Calculated properties

Formula, Symmetry, Case, Functional, Remark, Result
Ba₄UN₄, "C2, no. 5", -, DFT (r2SCAN), the magnetic order is undecided, largest local moment 0.07 μ_B; net magnetization 0.00 T
Fe₂MoAl (331) surface, "Fm-3m, no. 225", -, DFT (r2SCAN), -, surface energy 2.51 J/m²
MgCN2, P63/mmc, -, DFT (r2SCAN), -, Pugh's ratio B/G 3.49; longitudinal sound velocity vL 7.72 km/s; speed of sound (transverse waves) 3.52 km/s; mean sound velocity vm 3.96 km/s; Debye temperature 533 K; theoretical minimum κL 1.7 W/(m·K)
Pt₆Cu₅Au, "Immm, no. 71", -, DFT (r2SCAN), -, electronic density of states N(EF) with SO coupling 0.77 per eV per atom
RbDyS₂, "R-3m, no. 166", phosphorus incorporated on the sulfur sublattice, r2SCAN+rVV10 with HSE06 band edges, -, ZPL of the conduction-band-to-defect transition (initial charge state 0) 1.89 eV; lattice relaxation energy for electron capture by the 0 charge state 0.52 eV; average phonon energy ⟨ħω⟩ for electron trapping at a defect of charge 0 24 meV; lower-bound estimate of the Huang–Rhys parameter S for electron trapping in charge state 0 21.9; classical barrier for nonradiative electron capture in the 0 charge state 0.90 eV; emission maximum assuming radiative electron capture by a center of charge 0 1.37 eV
Fr₂Cu₂Cl₅, "Imma, no. 74", -, r2SCAN+rVV10, -, average Bader volume of Fr 38.2 Å^3; average Bader volume of Cu 14.4 Å^3; average Bader volume of Cl 28.7 Å^3
diamond cubic Si, Fd-3m, In on Si's site next to interstitial Fe, hybrid DFT (HSE06), -, "binding energy ((In_{Si}-Feᵢ)⁺¹ formed from In_{Si}⁰ + Feᵢ⁺¹, positive = bound) 0.66 eV; binding energy ((In_{Si}-Feᵢ)⁰ formed from In_{Si}⁻¹ + Feᵢ⁺¹, positive = bound) 0.63 eV"
TaNb₃Ru₆, "Amm2, no. 38", -, DFT (r2SCAN), -, average nearest-neighbor distance around Nb (CN = 8) 2.685 Å
Y6Ge2As3Se, C2/m, -, DFT (r2SCAN), -, reflectivity at 450 nm 32 %; reflectivity at 550 nm 31 %; reflectivity at 633 nm 33 %; reflectivity at 650 nm 33 %
PbCu₂O₂, "C2/c, no. 15", -, "derived from AMSET without the carriers' screening of phonons (r2SCAN's bands fitted to HSE06's, with spin-orbit coupling), and from the phonons' Boltzmann equation (r2SCAN)", -, "dimensionless figure of merit at 900 K, optimised over electron concentration, with the phonon thermal conductivity scaled from 300 K 0.3935"
sodium aluminum sulfate (NaAl(SO₄)₂), "C2/m, no. 12", -, DFT (r2SCAN), -, stiffness matrix element C11 117 GPa; stiffness matrix element C12 53.5 GPa; stiffness matrix element C13 11.6 GPa; stiffness matrix element C22 232 GPa; stiffness matrix element C23 26.2 GPa; stiffness matrix element C33 52.0 GPa
Sr₂MnPtO₆, "I4/m, no. 87", -, hybrid DFT (HSE06), -, calculated direct gap Eg^dir 0.75 eV
amorphous Si34Ge8Se58, -, -, r2SCAN with HSE06's shift, "a learned potential made the glass; this method failed a lab check: Tauc gap, between like materials", calculated optical band gap (Tauc) 2.130 eV
epsilon-silver vanadium oxide, -, -, r2SCAN + spin-orbit coupling, "The undoped crystal's own electrons and holes change the coefficient by 10 μV/K or more up to 10¹⁸ per cm³ at 600 K and up to 10²⁰ at 900 K, and the second set's often at heavier doping and lower temperature too. Those values, of which some even have their sign reversed, hang on the gap, and on giving electrons and holes the same relaxation time. r2SCAN usually makes a gap too narrow. HSE06 gives these bands a gap of 1.87 eV", intrinsic S at 600 K -312 μV K⁻¹; intrinsic S at 900 K -287 μV K⁻¹
MgPd₃Au₁₂, "P4/mmm, no. 123", -, DFT (r2SCAN), -, Pd-4d N(EF) per eV per Pd atom 0.24; Au-5d N(EF) per eV per Au atom 0.12
"amorphous Al–Hf–Si–O (33.5 at.% Al, 2.7 at.% Hf, 2.7 at.% Si and 61.1 at.% O)", -, -, r2SCAN+rVV10, a learned potential made the glass, high-frequency dielectric constant 2.91; static dielectric constant 9.45
SrSnS2, P21/c, -, HSE06 + spin-orbit coupling, -, thermoelectric power of the undoped crystal at 900 K with density-of-states scattering 399 μV K⁻¹
SrYCoO₄, "I4mm, no. 107", -, r2SCAN+U, signs depend on the cell's orientation, d15 coefficient 6.2 pC/N; d31 coefficient 1.3 pC/N; d33 coefficient -2.5 pC/N
ε-indium monoselenide, "P-6m2, no. 187", -, r2SCAN+rVV10, -, volume 29.4 Å³ per atom
RbCr5S8, C2/m, at 300 K, DFT (r2SCAN), -, median phonon MFP for thermal transport 16 nm; v_median of heat-carrying phonons 2.5 km/s; median lifetime of heat-carrying phonons 6.6 ps
KSi2N3, Cmc21, at 600 K, DFT (r2SCAN), -, κph 20 W/(m·K); lattice thermal conductivity without isotope scattering 20 W/(m·K); lattice thermal conductivity of a polycrystal with 100 nm grains 12 W/(m·K); lattice thermal diffusivity (D_lat) 6.2 mm²/s; volumetric heat capacity at constant volume 3.18 MJ/(m³ K); heat-capacity-weighted anharmonic phonon linewidth as a percentage of frequency 0.88
LiLuNiSn, "F-43m, no. 216", -1% (001) biaxial strain, DFT-PBEsol, -, volume 16.0 Å³ per atom
SrLaPSe, "R3m, no. 160", "(0001) in-plane biaxial strain of +1.6%, no out-of-plane cell relaxation", DFT-PBEsol, doubtful, one-third of the trace of the high-frequency dielectric tensor 8.712; polarization-averaged long-wavelength refractive index 2.952
ScGeTaO₆, "P4₂nm, no. 102", "neutral missing scandium atom, Sc-rich", DFT (r2SCAN), -, defect formation energy (no ionic relaxation) 15.66 eV; variation of the total magnetic moment 1 μ_B
half-Heusler ScPtSb, -, "arsenic incorporated on the antimony sublattice, under the most favorable growth conditions for the defect", r2SCAN with HSE06 band edges, -, E_form at the VBM (q = 0) 0.16 eV
AgNbSiS₄, "Pmma, no. 51", -, r2SCAN+rVV10, -, formation energy from the elements -0.74 eV atom⁻¹
Ta₄GeP, "P4/mcc, no. 124", -, DFT (r2SCAN), -, average interband contribution to Im(ε) in the 800–2500 nm range 42
PdCrTeO₆, "P4₂nm, no. 102", -, hybrid DFT (HSE06), -, calculated Eg 0.00 eV
cubic NbN(100) on top of bcc Mo(100), -, -, r2SCAN+rVV10, -, ideal work of separation 5.95 J/m²; shortest nearest-neighbour distance across the interface 2.11 Å; contact potential -0.616 eV
Sr₂Pd₄ZnSn₃, "P-4m2, no. 115", 119Sn Mössbauer spectroscopy, DFT (r2SCAN), -, ⟨δ⟩ relative to CaSnO₃ or SnO₂ 1.82 mm/s
AgScS₂, "P-3m1, no. 164", "chlorine incorporated on the sulfur sublattice, under the most favorable growth conditions for the defect", r2SCAN with HSE06 band edges, further charges may be stable, formation energy with the Fermi level at midgap 0.71 eV
TiS2, P42/mnm, at 6 GPa, HISS, -, lowest zone-center optical phonon frequency (negative if imaginary) -38.18 cm^-1